PBEsol gives Nb2Zn3Al3 [Pmmm] a volume of the conventional unit cell (8 atoms) of 119.8 Å³.

r2SCAN predicts that Rb<sub>2</sub>LiAlF<sub>6</sub> [Pmm2] has a unit cell volume (Z = 3) of 411.3 Å³.

r2SCAN gives MgB<sub>2</sub>C<sub>2</sub> [Pnnm] a cell volume (Z = 2) of 91.97 Å³.

r2SCAN+rVV10 gives Na<sub>2</sub>Tl<sub>2</sub>P<sub>2</sub>Se<sub>6</sub> [C2/m] a volume of the unit cell of 680.4 Å³ and a number of atoms in the cell of 24.

r2SCAN predicts that Ag<sub>2</sub>AuAlF<sub>6</sub> [C2/m] has a cell volume of 270.6 Å³, a number of formula units Z of 2 and a volume per atom of 13.53 Å³.

OFR2 predicts that Tl3AsSe3 [R3m] has a unit cell volume (hexagonal axes) of 598.3 Å³ and a number of formula units Z of 3.

Stillinger-Weber (force field) gives ZnCdHg<sub>2</sub>SeTe<sub>3</sub> [Pmm2] a cell volume V of 246.3 Å³, a number of formula units Z of 1 and a volume per atom of 30.79 Å³.

MACE-MPA-0 (machine-learned potential) gives Ti<sub>3</sub>V<sub>2</sub>Mn<sub>3</sub> [Immm] a volume of the conventional unit cell (Z = 2) of 213.0 Å³ and a volume per atom of 13.31 Å³.

MACE-MPA-0+D3(BJ) (machine-learned potential) gives Ga4TeSe2S [Cm] a unit cell volume of 398.6 Å³ and a number of formula units Z of 2.

r2SCAN gives ScP<sub>5</sub>O<sub>14</sub> [Pnma] a volume of the unit cell (80 atoms) of 956.0 Å³ and a volume per atom of 11.95 Å³.

rev-vdW-DF2 predicts that ZrWSSe<sub>3</sub> [P3m1] has a cell volume of 133.5 Å³ and a number of formula units Z of 1.

PET-OMat-S (machine-learned potential) gives calcite (calcium carbonate) a unit cell volume (hexagonal axes) of 381.3 Å³ and a number of formula units Z of 6.

r2SCAN+D3 gives monoclinic potassium lutetium tungstate a conventional cell volume of 609.6 Å³, a number of formula units Z of 4 and a volume per atom of 12.70 Å³.

LDA gives SbBAs<sub>2</sub> [P-3m1] a unit-cell volume of 151.3 Å³, a number of formula units Z of 2 and a volume per atom of 18.92 Å³.

r2SCAN+rVV10 predicts that B<sub>11</sub>C<sub>58</sub>N<sub>11</sub> [Pm] has a conventional cell volume (80 atoms) of 700.8 Å³.

PET-OMAD-S (machine-learned potential) predicts that NiAs-type AlP [P63/mmc] has a volume of the conventional unit cell (4 atoms) of 63.56 Å³ and a volume per atom of 15.89 Å³.

r2SCAN predicts that HfVSi [P4/nmm] has a unit cell volume of 95.04 Å³ and a number of formula units Z of 2.

r2SCAN predicts that V<sub>6</sub>GaGe [Pm-3] has a volume of the conventional unit cell of 108.4 Å³ and a number of formula units Z of 1.

r2SCAN predicts that Hf<sub>2</sub>Al [Cmcm] has a unit cell volume (12 atoms) of 239.0 Å³.

r2SCAN predicts that LaNi<sub>2</sub>Pt<sub>3</sub> [P6/mmm] has a unit cell volume of 100.9 Å³ and a number of atoms in the cell of 6.

LDA predicts that IrRh<sub>3</sub> [P-6m2] has a volume of the conventional unit cell of 107.5 Å³, a number of atoms in the cell of 8 and a volume per atom of 13.43 Å³.

r2SCAN+rVV10 predicts that GeCl<sub>4</sub> (germanium tetrachloride) [P2<sub>1</sub>/c] has a cell volume (Z = 4) of 562.6 Å³.

r2SCAN gives Pb<sub>2</sub>Hg<sub>2</sub>STe<sub>3</sub> [C2/m] a unit cell volume of 489.5 Å³ and a number of formula units Z of 2.

PBE gives fcc cobalt a cell volume V of 43.54 Å³, a number of atoms in the cell of 4 and a volume per atom of 10.88 Å³.

HSE06 predicts that Sn3Si3Ge2 [Cm] has a cell volume V of 416.1 Å³ and a number of atoms in the cell of 16.

r2SCAN gives Hf<sub>5</sub>Mn<sub>4</sub>Fe [P4/mmm] a unit cell volume of 168.6 Å³ and a number of formula units Z of 1.

LDA predicts that CaMg3F8 [Pm-3m] has a cell volume (12 atoms) of 125.5 Å³ and a volume per atom of 10.46 Å³.

HSE06 predicts that IrAlF<sub>6</sub> [R-3] has a unit cell volume (hexagonal axes, Z = 3) of 283.7 Å³.

PBEsol predicts that NaYS<sub>2</sub> (sodium yttrium sulfide) [R-3m] has a unit cell volume (hexagonal axes, 12 atoms) of 264.7 Å³.

SCAN predicts that KNa<sub>2</sub>P [Fm-3m] has a unit cell volume (Z = 4) of 366.0 Å³.

PBE predicts that Cu<sub>3</sub>NbS<sub>2</sub>Te<sub>2</sub> [Cmm2] has a conventional cell volume (Z = 2) of 366.2 Å³.

r2SCAN+rVV10 gives LuYGeAs [R3m] a unit cell volume (hexagonal axes, Z = 3) of 284.6 Å³ and a volume per atom of 23.72 Å³.